DFT results

GW (G₀W₀@PBEsol) gives delafossite CuInO2 in R-3m a computed smallest direct gap of 1.924 eV.